When hexagonal Au₅Sr (space group P6/mmm, No. 191) is calculated with DFT-LDA, the unit cell volume (6 atoms) is 120.4 Å³.